SnNi2Ca (R-3m) by r²SCAN -> Drude plasma frequency 5.39 eV, root-mean-square Fermi velocity 6.31 ×10⁵ m/s, resistivity–mean free path product (ρλ) 11.0 ×10⁻¹⁶ Ω m², ħω_p,min 2.91 eV, plasma frequency along the direction where it is highest 6.27 eV, ρλ along the most favorable axis 8.25 ×10⁻¹⁶ Ω m²